Simulation summary

sodium lithium magnesium hydride (NaLiMg2H6) (No. 26)
functional: r2SCAN
cell volume: 203.8 Å³
number of formula units Z: 2

gold tin antimonide (Au4SnSb) (No. 99)
functional: OFR2
cell volume V: 121.3 Å³
number of atoms in the cell: 6
volume per atom: 20.21 Å³

Ca3AsFBr2 (No. 123)
functional: TM
unit cell volume: 188.7 Å³
number of formula units Z: 1

ZrRh6Ga5 intermetallic (No. 65)
functional: r2SCAN
cell volume V: 341.0 Å³
number of atoms in the cell: 24

potassium dysprosium titanium oxide (KDyTi2O6) (No. 26)
functional: r2SCAN
unit-cell volume: 231.0 Å³
number of atoms in the cell: 20

yttrium aluminum gallium nitride (Y4AlGaN6) (No. 146)
functional: PBEsol
volume of the conventional unit cell (hexagonal axes): 541.1 Å³
number of formula units Z: 3

PbFe12O19 (P63/mmc)
functional: HSEsol
unit cell volume (64 atoms): 672.6 Å³
volume per atom: 10.51 Å³

sodium neptunium oxide (Na4NpO5) (No. 87)
functional: r2SCAN+U
unit cell volume (20 atoms): 257.4 Å³

magnesium scandium zirconium oxide (MgSc2ZrO) (No. 123)
functional: MACE-MPA-0 (machine-learned potential)
cell volume: 93.11 Å³
number of atoms in the cell: 5

copper nickel sulfide (CuNiS2) (No. 187)
functional: PBE
unit cell volume: 196.9 Å³
number of formula units Z: 3

Ba2ZrTiO6 (Fm-3m)
functional: r2SCAN+U
unit cell volume: 550.0 Å³
number of atoms in the cell: 40

rhombohedral Sb2Te3 (R-3m)
functional: optB88-vdW
unit cell volume (hexagonal axes): 502.9 Å³
number of formula units Z: 3

ZrSe2 (R-3m)
functional: LDA
unit cell volume (hexagonal axes): 224.9 Å³
number of formula units Z: 3
volume per atom: 24.99 Å³

CaPdPb intermetallic (No. 189)
functional: PBE
unit-cell volume: 216.0 Å³
number of formula units Z: 3

Pb5SnS6 (P4/mmm)
functional: r2SCAN+rVV10+SOC
unit cell volume (Z = 1): 308.4 Å³

scandium rhodium germanide (ScRhGe) (No. 189)
functional: SevenNet-0 (machine-learned potential)
unit cell volume: 150.9 Å³
number of formula units Z: 3

InSbTeSe (No. 46)
functional: r2SCAN
unit cell volume (Z = 4): 508.8 Å³

indium gallium antimonide (In5GaSb6) (No. 12)
functional: r2SCAN
conventional cell volume (24 atoms): 660.1 Å³
volume per atom: 27.50 Å³

1T-HfSe2 (No. 164)
functional: PBE+D3(BJ)
unit-cell volume (Z = 1): 72.53 Å³

barium indium arsenide (BaIn2As2) (No. 10)
functional: r2SCAN+rVV10
cell volume V (20 atoms): 590.8 Å³
volume per atom: 29.54 Å³

ScZrFeGe2 (C2/m)
functional: r2SCAN
unit-cell volume: 336.4 Å³
number of formula units Z: 4
volume per atom: 16.82 Å³

Sc2ZnIn (Fm-3m)
functional: SOGGA
unit cell volume: 316.8 Å³
number of formula units Z: 4

MgCdZn2O4 (Pmm2)
functional: PBE
conventional cell volume (8 atoms): 107.9 Å³

In2Ga6Se7S (No. 156)
functional: PET-MAD-S 1.6+D3(BJ) (machine-learned potential)
unit-cell volume: 402.5 Å³
number of atoms in the cell: 16